r2SCAN+rVV10 predicts that Cl9Sb2Tl3 [No. 62] has a unit-cell volume (56 atoms) of 1667 Å³ and a volume per atom of 29.77 Å³.
r²SCAN predicts that Zn2TiMoN4 [P3m1] has a cell volume (80 atoms) of 840.8 Å³.